Computed values

Task: estimate the r2SCAN result for In₂O₅Ra₂ in Ima2, no. 46.
Answer: energy above the hull (EAH) 10 meV per atom, cohesive energy of the solid 4.66 eV atom⁻¹, theoretical density 7.90 g/cm^3 and SOC-corrected formation energy -2.218 eV atom⁻¹